Formula  Space group  experiment  Functional  Remark  Spin contribution to the Cr magnetic moment [Bohr magnetons]
Sr3Cr2O8  R-3m  -  revPBE+D3  -  0.73
zircon-type YCrO4  -  -  HSEsol  -  0.75
CrCl2  Pnnm  ordered moment 3.68 μB (for Cr, 4.2 K)  BLYP  it relaxed far from the starting structure  3.32